- tetragonal BeV4B4 (space group I4/mmm): r²SCAN total spin moment 0.00 μB/formula unit
- tetragonal VBiSr2O6 (space group P4/mmm): GGA-PBEsol (remark: not the ground state) total spin moment 0.86 μB/formula unit
- monoclinic ZnGeAsP (space group Cc): r²SCAN+rVV10 magnetic moment 0.00 μB/formula unit
- orthorhombic TaO5P (space group Pnma): r²SCAN M_tot 0.00 μB per formula unit
- tavorite-type LiVPO4F: r²SCAN+U+rVV10 (remark: the magnetic order is undecided) net magnetic moment 2.0 μB/formula unit
- cubic Cu2Si (space group Fm-3m): r²SCAN total magnetic moment per formula unit 0.00 μB
- cubic MnCrAs (space group F-43m): r²SCAN magnetic moment 0.00 μB per formula unit
- tetragonal Al2Ir6Sc6BaSb2 (space group P-4m2): r²SCAN total magnetic moment per formula unit 0.00 Bohr magnetons
- CsCl-type IrLu: r²SCAN magnetic moment 0.00 μB per formula unit
- cubic Zn4MgPr (space group F-43m): r²SCAN (remark: 4f moments left out) total magnetic moment per formula unit 0.00 μB
- rhombohedral W2CaO6 (space group R32): r²SCAN magnetic moment 0.00 μB/formula unit
- monoclinic Cu2PO5H (space group P21/c): r²SCAN total spin moment 0.00 μB/formula unit
- monoclinic Rb2MnSO4F3 (space group P21/c): r²SCAN+U total magnetic moment 0.00 μB per formula unit
- tetragonal BeCuAgGeTe4 (space group I-4): HSE magnetic moment 0.00 μB per formula unit
- cubic Cd3V (space group Pm-3m): LAK (remark: another spin order may be lower) magnetic moment 3.31 μB per formula unit
- triclinic MoV2TiO8 (space group P-1): RPBE (remark: another spin order may be lower) net magnetic moment 3.62 μB/formula unit
- FeRh3 (space group Pm-3m): r²SCAN magnetic moment 0.00 μB/formula unit
- hexagonal Ag3Ni (space group P-6m2): r²SCAN (remark: doubtful) total magnetic moment per formula unit 0.40 μB
- orthorhombic Mg2AsN3 (space group Cmc21): r²SCAN magnetic moment 0.00 μB/formula unit
- MnInGaBr4 (space group P21/m): r²SCAN+U+rVV10 net moment per formula unit 0.00 μB
- CuPdO2 (space group Pmna): r²SCAN magnetic moment 0.00 μB per formula unit
- K2NiF4-type Ca2SiO4 (space group I4/mmm): r²SCAN magnetic moment 0.00 μB per formula unit
- tetragonal RuSrO3 (space group I4/mmm): r²SCAN total spin moment 2.0 μB per formula unit
- L12 CoNi3 (space group Pm-3m): r²SCAN magnetic moment per formula unit 4.18 μB
- cubic MnK2H6 (space group Fm-3m): GGA-PBEsol (remark: other calculations of this phase find no net moment) total magnetic moment 3.00 μB per formula unit
- hexagonal MnEuSi (space group P63/mmc): r²SCAN total magnetic moment 0.00 μB per formula unit
- orthorhombic GaHfGe (space group Cmcm): r²SCAN total magnetic moment per formula unit 0.00 μB
- Mg4HgS5 (space group R3m): r²SCAN total magnetic moment per formula unit 0.00 μB
- AlTi4Ge2AsO16 (space group Pmma): r²SCAN total magnetic moment 0.00 μB/formula unit
- Cu3Au-type Ni3Mn: LDA M_tot 4.14 μB per formula unit
- triclinic Pu3NiRb2O12 (space group P-1): r²SCAN+U total spin moment 6.00 μB per formula unit
- monoclinic Ti3Hf3C2N3 (space group Cm): GGA-PBEsol net moment per formula unit 0.00 μB